Computed values

With r²SCAN+rVV10, we obtain for C4H4O3N2 (space group P2_12_12_1, No. 19) a unit cell volume of 485.2 Å³, a number of atoms in the cell of 52 and a volume per atom of 9.330 Å³. Calculations on FeTa3N6 (space group Pna2_1, No. 33) with r²SCAN yield a unit cell volume of 467.6 Å³ and a number of formula units Z of 4. With B3LYP, we obtain for BiTeCl (space group P63mc) a unit cell volume of 249.7 Å³, a number of atoms in the cell of 6 and a volume per atom of 41.62 Å³. With GGA-PBE, we obtain for ordered Mg0.5Cd0.5Se (space group R-3m, No. 166) a unit cell volume (hexagonal axes) of 273.3 Å³ and a number of atoms in the cell of 12.